Q: What does HSE12+SOC give for SrHOI in Pnma, #62?
A: The calculated electronic band gap is 4.99 eV.

Task: estimate the HSE06 result for ErCu(TeO3)2Br in P21/c, #14 (remark: 4f levels left out).
Answer: calculated electronic band gap 3.47 eV

Task: estimate the HSE06 result for TlCr4VS8 in Cm, #8.
Answer: calculated electronic band gap 2.02 eV

Q: What does HSEsol give for Cr3NbHf2N6 in P3m1, #156 (P = 5 GPa)?
A: The calculated electronic band gap is 0.00 eV.

Q: What does HSE06 give for TlAcI in R-3m?
A: The calculated electronic band gap is 0.62 eV.

Q: What does r2SCAN+rVV10 give for K2PaSe3 in C2/m, #12?
A: The calculated electronic band gap is 0.93 eV.

Q: What does r²SCAN give for Hf5VRu4 in P4/mmm, #123?
A: The calculated electronic band gap is 0.00 eV.

Task: estimate the r²SCAN result for Ca3Rh4Ga2 in C2/m, #12.
Answer: calculated electronic band gap 0.00 eV